zinc-blende InP (space group F-43m) was studied in r2SCAN+D4, where its cell volume (8 atoms) equals 203.8 Å³. Fe14AlSi (space group Cmmm) was studied in r2SCAN (remark: doubtful), where its cell volume (32 atoms) equals 376.1 Å³ and its volume per atom equals 11.75 Å³. RuNiGe2 (space group Pmc21) was studied in PET-OMat-S (machine-learned potential), where its conventional cell volume equals 114.7 Å³ and its number of atoms in the cell equals 8. TiAgAl₃ (space group P3m1) was studied in r2SCAN, where its cell volume V (5 atoms) equals 90.09 Å³. MnPd₂Bi (space group Fm3̄m) was studied in r2SCAN+rVV10, where its conventional cell volume equals 281.1 Å³ and its number of atoms in the cell equals 16. Mg₆GeO₈ (space group Fm3̄m) was studied in HSE06, where its cell volume equals 588.2 Å³ and its number of atoms in the cell equals 60. Mg₂AgAl (space group P6₃/mmc) was studied in EAM (force field), where its unit-cell volume equals 167.9 Å³ and its number of formula units Z equals 2. PdAuBi₃ (space group Pm) was studied in r2SCAN+rVV10, where its cell volume V equals 252.8 Å³ and its number of atoms in the cell equals 10. Within PBE, diamond cubic silicon (space group Fd3̄m) is found to have a unit cell volume (8 atoms) of 163.2 Å³. Within r2SCAN, BaSiP₂ (space group C2/c) is found to have a unit-cell volume of 1590 Å³ and a number of formula units Z of 16. Within SCAN, Ni₂AuAl (space group P4/mmm) is found to have a volume of the conventional unit cell (Z = 1) of 49.63 Å³ and a volume per atom of 12.41 Å³. BaGaN (space group Cmcm) was studied in HSE06, where its unit cell volume equals 272.8 Å³ and its number of atoms in the cell equals 12.